{"formula": "Ag3TeSe2", "sg": "P21/m", "xc": "r2SCAN+rVV10", "field gradient Vzz (Te) [×10²¹ V/m²]": 58.3, "field gradient's asymmetry (Te)": 0.04}
{"formula": "Hf2 O6 Sn1 Sr1", "sg": "R3, rhombohedral", "xc": "r2SCAN", "elastic Debye temperature [K]": 304.3}
{"formula": "Co1 Cu1 Ta4", "sg": "P4/mcc, tetragonal", "xc": "r2SCAN", "calculated band gap [eV]": 0.0}
{"formula": "Fe1 Pt5", "sg": "P-62m, hexagonal", "xc": "r2SCAN", "mean interband ε2 from 800 to 2500 nm": 68}
{"formula": "hexagonal Mn5Si3", "case": "(10-10) slab, Si-terminated, with Mn beneath", "xc": "r2SCAN", "tensile surface stress averaged over directions [N/m]": 1.4}
{"formula": "Ba1 Cu1 Ni1 Zn1", "sg": "R3m, rhombohedral", "xc": "r2SCAN", "bulk modulus [GPa]": 58}
{"formula": "Ba3 Cl4 F4 Pb1", "sg": "P4mm, tetragonal", "xc": "rev-vdW-DF2", "volume [Å³/atom]": 22}
{"formula": "Ti3TlC", "sg": "Pm-3m", "xc": "r2SCAN", "states at Fermi level with spin-orbit coupling [per eV per atom]": 0.57}
{"formula": "fluorite-type LaH2", "sg": "Fm-3m", "xc": "RPBE", "formation energy [eV/atom]": -0.6, "experimental value": "formation enthalpy -49.6 kcal/mol (from dissociation pressures)"}
{"formula": "Li2TiO3 (lithium metatitanate)", "sg": "Cmmm, orthorhombic", "case": "in the unit cell of Li2ZrO3", "xc": "WC", "remark": "without LO-TO splitting", "highest zone-center phonon [cm-1]": 591}
{"formula": "Br4 Fr2 Np1 O2", "sg": "P21/c, monoclinic", "xc": "r2SCAN+rVV10", "energy above hull [meV/atom]": 0.0, "density [g/cm³]": 5.66, "formation energy with spin-orbit coupling [eV/atom]": -2.175}
{"formula": "antifluorite potassium selenide", "case": "absolute temperature 300 K", "xc": "r2SCAN+rVV10", "lattice thermal conductivity [W/(m K)]": 3.6, "isotopically pure lattice thermal conductivity [W/(m K)]": 3.7, "lattice thermal conductivity in 100 nm grains [W/(m K)]": 2.6, "lattice thermal diffusivity [mm²/s]": 3.3, "isochoric heat capacity [MJ/(m³ K)]": 1.09, "heat capacity weighted anharmonic linewidth percent of frequency": 2.0}
{"formula": "Nb1 Ru3 Ta4", "sg": "P4/mmm, tetragonal", "xc": "r2SCAN", "states at the Fermi level [per eV per atom]": 0.52}
{"formula": "D022 tantalum trialuminide", "sg": "I4/mmm, tetragonal", "case": "ε_biax = -1% in the (001) plane", "xc": "MACE-MPA-0 (machine-learned potential)", "lowest optical phonon at the zone centre (negative if imaginary) [cm⁻¹]": 181.2}
{"formula": "RuZnSn4", "sg": "I4/mcm", "xc": "r2SCAN", "bulk modulus [GPa]": 92}
{"formula": "H1 I1 Pu1", "sg": "P4/nmm, tetragonal", "xc": "HSE06", "calculated least direct gap [eV]": 0.72}